Formula	Space group	Theory	Remark	Result
AgAuPdY	I-4m2	PET-MAD-S 1.6 (machine-learned potential)	-	volume of the conventional unit cell 152.1 Å³; number of atoms in the cell 8; volume per atom 19.01 Å³
BeFeMnTi	F-43m	DFT (r2SCAN)	-	volume of the unit cell (Z = 4) 185.9 Å³
Te7Se5	P1	r²SCAN+D3(BJ)-ATM	doubtful: it relaxed to a cell whose proportions differ from the given one's by over 8%	conventional cell volume 381.7 Å³; number of atoms in the cell 12
Pb3Sn2ZnTe6	C2/m	MACE-MPA-0 (machine-learned potential)	-	conventional cell volume (24 atoms) 787.3 Å³
HCdOCl	P6_3mc	MACE-MPA-0 (machine-learned potential)	-	volume of the conventional unit cell (8 atoms) 128.6 Å³; volume per atom 16.07 Å³
ScNa2SbS4	P2/m	DFT (r2SCAN)	-	volume of the conventional unit cell 171.8 Å³; number of atoms in the cell 8
GeSSe	C2	DFT (r2SCAN)	-	volume of the conventional unit cell (Z = 8) 511.7 Å³; volume per atom 21.32 Å³
AlLuSi2O7	C2	DFT (r2SCAN)	-	volume of the conventional unit cell 237.0 Å³; number of atoms in the cell 22
Al4CoGd	Pmma	DFT (r2SCAN)	-	volume of the conventional unit cell 203.8 Å³; number of formula units Z 2
Bi3SbS4Br4	P1	r²SCAN+D3(BJ)	-	cell volume V 334.8 Å³; number of formula units Z 1
HgNa2Cs2Sb2	R-3m	hybrid DFT (HSE06)	-	cell volume V (hexagonal axes) 961.0 Å³; number of formula units Z 3; volume per atom 45.76 Å³
Magnéli phase Ti5O9	-	hybrid DFT (HSE06)	-	volume of the unit cell 296.2 Å³; number of formula units Z 2
AlLaCaO4	I4mm	r²SCAN+rVV10	-	cell volume (Z = 2) 167.9 Å³; volume per atom 11.99 Å³
VSn3O8	Immm	DFT (PBEsol)	-	cell volume V 278.5 Å³; number of formula units Z 2
ZnSrNCl	Cm	vdW-DF-cx	-	unit cell volume 140.8 Å³; number of formula units Z 2
Ir7Cu	Fm-3m	LAK	-	cell volume V 461.4 Å³; number of formula units Z 4; volume per atom 14.42 Å³
K7As3	Amm2	hybrid DFT (HSE06)	-	volume of the conventional unit cell 725.4 Å³; number of atoms in the cell 20
rubidium carbonate (Rb2CO3)	Pnma	DFT (r2SCAN)	-	conventional cell volume (24 atoms) 426.0 Å³; volume per atom 17.75 Å³
Sn5C4Ge	R3m	DFT (LDA)	-	unit cell volume (hexagonal axes) 512.5 Å³; number of formula units Z 3
Co6WSi	P-6m2	DFT (r2SCAN)	-	unit cell volume (8 atoms) 88.24 Å³; volume per atom 11.03 Å³
K2ClBr	R-3m	BLYP	-	cell volume (hexagonal axes) 439.1 Å³; number of atoms in the cell 12
orthorhombic iron disulfide	-	DFT (PBEsol)	-	cell volume (Z = 2) 78.07 Å³; volume per atom 13.01 Å³
Fe4Hf4Ge3Si4	I4/mmm	DFT (r2SCAN)	-	conventional cell volume 871.8 Å³; number of formula units Z 4
MoCr2WZr2	C2/m	OFR2	-	unit cell volume 196.9 Å³; number of atoms in the cell 12
Ag3Hg2	C2/m	DFT (LDA)	-	unit cell volume 169.4 Å³; number of atoms in the cell 10
Mg2OsH6	Fm-3m	r²SCAN+D3	-	cell volume V 287.3 Å³; number of atoms in the cell 36; volume per atom 7.980 Å³
antiperovskite GaCr3N	Pm-3m	DFT (PBE)	-	conventional cell volume (5 atoms) 55.96 Å³
BiNbBaNaO6	F-43m	MACE-MPA-0 (machine-learned potential)	-	unit cell volume (Z = 4) 617.7 Å³; volume per atom 15.44 Å³
B3 magnesium sulfide	-	MACE-MPA-0 (machine-learned potential)	-	volume of the unit cell (8 atoms) 185.9 Å³
Sc8GeP3Se4	R-3m	DFT (r2SCAN)	-	volume of the conventional unit cell (hexagonal axes) 955.2 Å³; number of formula units Z 3
Cs4KLiFe2F12	R-3m	r²SCAN+U	-	cell volume V (hexagonal axes) 1076 Å³; number of atoms in the cell 60
OsRh3B8	Amm2	SevenNet-l3i5 (machine-learned potential)	-	unit cell volume (Z = 2) 222.0 Å³